Compound  Space group  Method  Result
LiBaUSe3  #11  r2SCAN+rVV10  energy above hull 23 meV/atom; cohesive energy 4.81 eV/atom; density 6.00 g/cm³; formation energy with spin-orbit coupling -1.800 eV/atom
Dy4Bi2S9  #62  DFT (r2SCAN)  distance to the next valence band 0.00 eV